Calculated properties

[DFT (PBEsol)] Al2GaNSb2 (No. 8) (remark: without LO-TO splitting): maximum zone-center phonon frequency (no LO-TO splitting) = 634 1/cm
[DFT (PBE)] Be2Cu7Y4Si7 (No. 1): incompressibility = 114 GPa
[DFT (r2SCAN)] In3PtSr (No. 107): clean-limit coherence length (r2SCAN) = 1514 nm, λL (clean limit, r2SCAN) = 44 nm, λ × mean-squared phonon energy = 51.1 meV², logarithmic moment ω_log of the Eliashberg spectral function at the r2SCAN level = 7.6 meV
[r2SCAN+U] Cs2MoO8P2 (No. 32) (remark: the magnetic order is undecided): net magnetic moment μ = 0.15 μB/atom